Computed values

| compound | space group | method | result |
|---|---|---|---|
| InAl5P6 | Cm | SevenNet-0 (machine-learned potential) | volume of the conventional unit cell 519.6 Å³; number of formula units Z 2 |
| CdZn4Se4Te | R3m | DFT-r2SCAN | unit cell volume (hexagonal axes) 749.2 Å³; number of atoms in the cell 30; volume per atom 24.97 Å³ |
| orthorhombic NiMg2La | Cmcm | DFT-r2SCAN | unit cell volume 357.0 Å³; number of formula units Z 4 |
| vacancy-ordered double perovskite SnCs2I6 | - | SevenNet-l3i5+D3(BJ) (machine-learned potential) | conventional cell volume 1573 Å³; number of formula units Z 4; volume per atom 43.68 Å³ |